First-principles data

Within SevenNet-l3i5 (machine-learned potential), Hf3Si3N8 (R3) is found to have a cell volume V (hexagonal axes) of 491.3 Å³ and a number of formula units Z of 3. Within r²SCAN, CaF2 (Fm-3m) is found to have a cell volume V (Z = 4) of 160.9 Å³. Within PET-OMAD-S (machine-learned potential), gold is found to have a volume of the unit cell of 67.75 Å³, a number of atoms in the cell of 4 and a volume per atom of 16.94 Å³. Ba7CuRu16O48 (Cm) was studied in r²SCAN, where its unit cell volume (Z = 2) equals 2146 Å³.